We ran DFT (r2SCAN) on tetragonal FeNi₂Al₃ (space group P4/mmm) and found that its E above hull is 36 meV/atom, its crystal binding energy relative to isolated atoms is 4.64 eV atom⁻¹, its electronic density of states at the Fermi level N(EF) is 0.38 per eV per atom, its unenhanced Sommerfeld coefficient γ is 5.40 mJ/(mol K²) and its density ρ is 5.96 g/cm³.

When Ag2SnTe3 (space group Cmc21) is calculated with r2SCAN+rVV10, the isochoric molar heat capacity at 50 K is 82.8 J/(mol K), the isochoric molar heat capacity at 100 K is 123.0 J/(mol K), the isochoric molar heat capacity at 200 K is 141.6 J/(mol K), the isochoric molar heat capacity at 298 K is 145.8 J/(mol K), the isochoric molar heat capacity at 600 K is 148.8 J/(mol K) and the isochoric molar heat capacity at 1000 K is 149.4 J/(mol K).

We ran PBEsol+DMFT on cubic perovskite BaNbO₃ (-1% (110) biaxial strain) and found that its Sommerfeld coefficient is 4.410 mJ/(mol K²).

We ran DFT (r2SCAN) on orthorhombic Sc₃PdS (space group Cmcm) and found that its E above hull is 41 meV/atom, its crystal binding energy relative to isolated atoms is 5.03 eV atom⁻¹, its electronic density of states at the Fermi level N(EF) is 0.63 per eV per atom, its unenhanced Sommerfeld coefficient γ is 7.45 mJ/(mol K²) and its density ρ is 4.55 g/cm³.

When hexagonal WMo₃Te₂Se₆ (space group P-6m2) is calculated with r2SCAN+rVV10, the vibrational entropy at 50 K is 32 J/(mol K), the vibrational entropy at 100 K is 114 J/(mol K), the vibrational entropy at 200 K is 264 J/(mol K), the vibrational entropy at 298 K is 371 J/(mol K), the vibrational entropy at 600 K is 571 J/(mol K) and the vibrational entropy at 1000 K is 722 J/(mol K).

We ran DFT (r2SCAN) on trigonal CuZnSb₂ (space group P-3m1) and found that its E above hull is 139 meV/atom, its crystal binding energy relative to isolated atoms is 2.55 eV atom⁻¹, its electronic density of states at the Fermi level N(EF) is 0.44 per eV per atom, its unenhanced Sommerfeld coefficient γ is 4.16 mJ/(mol K²), its density ρ is 7.46 g/cm³ and its formation energy with SOC is 0.067 eV atom⁻¹.

We ran DFT (r2SCAN) on orthorhombic YFeNi (space group Imma) and found that its E above hull is 99 meV/atom, its crystal binding energy relative to isolated atoms is 4.63 eV atom⁻¹, its electronic density of states at the Fermi level N(EF) is 0.73 per eV per atom, its unenhanced Sommerfeld coefficient γ is 5.16 mJ/(mol K²) and its density ρ is 7.00 g/cm³.

We ran PBEsol+DMFT on tetragonal AgNi₂AlTe₄ (space group I-42m) and found that its Sommerfeld coefficient is 21.976 mJ/(mol K²).

When FeB-type TiSi (space group Pnma) (+1% biaxial (001) strain at constant perpendicular cell length) is calculated with PBEsol+DMFT, the Sommerfeld coefficient is 1.312 mJ/(mol K²).

We ran DFT (r2SCAN) on Bi2InO5 (space group Pnma) and found that its E above hull is 97 meV/atom, its crystal binding energy relative to isolated atoms is 3.95 eV atom⁻¹, its electronic density of states at the Fermi level N(EF) is 0.18 per eV per atom, its unenhanced Sommerfeld coefficient γ is 3.36 mJ/(mol K²), its density ρ is 8.56 g/cm³ and its formation energy with SOC is -1.182 eV atom⁻¹.

When LiTeI4 (space group Cccm) is calculated with r2SCAN+rVV10, the E above hull is 34 meV/atom, the crystal binding energy relative to isolated atoms is 2.18 eV atom⁻¹, the electronic density of states at the Fermi level N(EF) is 0.15 per eV per atom, the unenhanced Sommerfeld coefficient γ is 2.10 mJ/(mol K²), the density ρ is 4.88 g/cm³ and the formation energy with SOC is -0.512 eV atom⁻¹.

We ran DFT (r2SCAN) on tetragonal Ag₂InAl₂ (space group P4/mbm) and found that its E above hull is 112 meV/atom, its crystal binding energy relative to isolated atoms is 3.00 eV atom⁻¹, its electronic density of states at the Fermi level N(EF) is 0.28 per eV per atom, its unenhanced Sommerfeld coefficient γ is 3.25 mJ/(mol K²) and its density ρ is 6.75 g/cm³.

We ran DFT (r2SCAN) on hexagonal Y₄InSnC₂ (space group P-6m2) and found that its E above hull is 86 meV/atom, its crystal binding energy relative to isolated atoms is 5.27 eV atom⁻¹, its electronic density of states at the Fermi level N(EF) is 0.30 per eV per atom, its unenhanced Sommerfeld coefficient γ is 5.60 mJ/(mol K²), its density ρ is 5.59 g/cm³ and its formation energy with SOC is -0.604 eV atom⁻¹.

When AlB2-type TiB₂ is calculated with PBEsol+DMFT, the Sommerfeld coefficient is 1.143 mJ/(mol K²). In experiments on it, the Sommerfeld coefficient is 1.08 mJ/(mol K²).

We ran DFT (r2SCAN) on monoclinic Ta₆Mo₃Fe (space group P2₁/m) and found that its E above hull is 60 meV/atom, its crystal binding energy relative to isolated atoms is 7.02 eV atom⁻¹, its electronic density of states at the Fermi level N(EF) is 0.64 per eV per atom, its unenhanced Sommerfeld coefficient γ is 15.1 mJ/(mol K²), its density ρ is 14.39 g/cm³ and its formation energy with SOC is -0.100 eV atom⁻¹.

When hexagonal Zr₆TiSb₂ (space group P-62m) is calculated with DFT (r2SCAN), the E above hull is 26 meV/atom, the crystal binding energy relative to isolated atoms is 5.37 eV atom⁻¹, the electronic density of states at the Fermi level N(EF) is 0.50 per eV per atom, the unenhanced Sommerfeld coefficient γ is 10.62 mJ/(mol K²), the density ρ is 6.91 g/cm³ and the formation energy with SOC is -0.487 eV atom⁻¹.

We ran DFT (r2SCAN) on Nb12ZnAl3 (space group Pmmm) and found that its E above hull is 46 meV/atom, its crystal binding energy relative to isolated atoms is 5.76 eV atom⁻¹, its electronic density of states at the Fermi level N(EF) is 1.27 per eV per atom, its unenhanced Sommerfeld coefficient γ is 47.8 mJ/(mol K²) and its density ρ is 7.56 g/cm³.

When amorphous Nb37W36La20Si7 oxide is calculated with r2SCAN+rVV10 (remark: a learned potential made the glass), the vibrational entropy at 300 K is 2.57 k_B per atom and the zero-point energy is 72.6 meV/atom.

We ran r2SCAN+rVV10 on amorphous C56H44 at 1.587 g/cm³ (remark: a learned potential made the glass) and found that its vibrational entropy at 300 K is 0.747 k_B per atom and its zero-point energy is 227 meV/atom.

When melt-quenched amorphous Hf₀.₄₈Y₀.₂Al₀.₁₇La₀.₁₅O₀.₆₉₆N₀.₆₉₆ is calculated with r2SCAN+rVV10 (remark: a learned potential made the glass), the vibrational entropy at 300 K is 2.54 k_B per atom and the zero-point energy is 66.6 meV/atom.

We ran DFT (r2SCAN) on orthorhombic Ti₂Zn₅Si (space group Pbam) and found that its E above hull is 0.0 meV/atom, its crystal binding energy relative to isolated atoms is 3.01 eV atom⁻¹, its electronic density of states at the Fermi level N(EF) is 0.37 per eV per atom, its unenhanced Sommerfeld coefficient γ is 6.96 mJ/(mol K²) and its density ρ is 6.56 g/cm³.

We ran DFT (r2SCAN) on orthorhombic Ta₂WSi₆ (space group C222) and found that its E above hull is 30 meV/atom, its crystal binding energy relative to isolated atoms is 6.15 eV atom⁻¹, its electronic density of states at the Fermi level N(EF) is 0.25 per eV per atom, its unenhanced Sommerfeld coefficient γ is 5.40 mJ/(mol K²), its density ρ is 9.39 g/cm³ and its formation energy with SOC is -0.371 eV atom⁻¹.

When rhombohedral Nb₃Co₄Zn (space group R-3m) is calculated with PBEsol+DMFT, the Sommerfeld coefficient is 63.640 mJ/(mol K²).

We ran DFT (r2SCAN) on tetragonal PuRu₂Si₂ (space group I4/mmm) and found that its E above hull is 0.0 meV/atom, its crystal binding energy relative to isolated atoms is 5.87 eV atom⁻¹, its electronic density of states at the Fermi level N(EF) is 0.45 per eV per atom, its unenhanced Sommerfeld coefficient γ is 5.25 mJ/(mol K²), its density ρ is 9.89 g/cm³ and its formation energy with SOC is -0.832 eV atom⁻¹.

When orthorhombic RuBr₂F (space group Immm) is calculated with r2SCAN+rVV10, the E above hull is 37 meV/atom, the crystal binding energy relative to isolated atoms is 3.49 eV atom⁻¹, the electronic density of states at the Fermi level N(EF) is 0.58 per eV per atom, the unenhanced Sommerfeld coefficient γ is 5.44 mJ/(mol K²) and the density ρ is 5.37 g/cm³.

We ran r2SCAN+rVV10 on monoclinic MoBi₂S (space group C2/m) and found that its E above hull is 59 meV/atom, its crystal binding energy relative to isolated atoms is 3.86 eV atom⁻¹, its electronic density of states at the Fermi level N(EF) is 0.26 per eV per atom, its unenhanced Sommerfeld coefficient γ is 2.44 mJ/(mol K²), its density ρ is 8.91 g/cm³ and its formation energy with SOC is -0.299 eV atom⁻¹.

We ran DFT (r2SCAN) on cubic Ca₆Mg₂P (space group Fm-3m) and found that its E above hull is 81 meV/atom, its crystal binding energy relative to isolated atoms is 2.48 eV atom⁻¹, its electronic density of states at the Fermi level N(EF) is 0.77 per eV per atom, its unenhanced Sommerfeld coefficient γ is 16.38 mJ/(mol K²) and its density ρ is 1.66 g/cm³.

When monoclinic BaSr₂RuO₆ (space group P2₁/c) is calculated with DFT (r2SCAN), the E above hull is 97 meV/atom, the crystal binding energy relative to isolated atoms is 5.15 eV atom⁻¹, the electronic density of states at the Fermi level N(EF) is 0.37 per eV per atom, the unenhanced Sommerfeld coefficient γ is 8.8 mJ/(mol K²) and the density ρ is 5.47 g/cm³.

When GaAl2As3 (space group C2221) is calculated with PET-OMAD-S (machine-learned potential), the min. optical phonon freq. at Γ (imag. as negative) is 69.87 cm^-1, the mean linear thermal expansivity at 300 K is 4.465 ppm/K, the Grüneisen parameter at 300 K is 0.539, the Cp (300 K) is 135.60 J/(mol K) and the entropy at 298.15 K is 179.94 J/(mol K).

When NaSr2C6S2 (space group P3m1) is calculated with a learned potential, harmonic, at constant volume, on a structure that the potential relaxed and DFT didn't, the harmonic phonon heat capacity at 298 K calculated with a machine-learned potential is 173 J/(mol K).

We ran DFT (r2SCAN) on monoclinic YCuGe₂ (space group P2₁/m) and found that its E above hull is 64 meV/atom, its crystal binding energy relative to isolated atoms is 4.49 eV atom⁻¹, its electronic density of states at the Fermi level N(EF) is 0.13 per eV per atom, its unenhanced Sommerfeld coefficient γ is 1.24 mJ/(mol K²) and its density ρ is 6.68 g/cm³.

We ran r2SCAN+rVV10 on monoclinic SnSe₃ (space group P2₁/m) and found that its isochoric molar heat capacity at 50 K is 52.4 J/(mol K), its isochoric molar heat capacity at 100 K is 79.2 J/(mol K), its isochoric molar heat capacity at 200 K is 92.8 J/(mol K), its isochoric molar heat capacity at 298 K is 96.4 J/(mol K), its isochoric molar heat capacity at 600 K is 98.8 J/(mol K) and its isochoric molar heat capacity at 1000 K is 99.6 J/(mol K).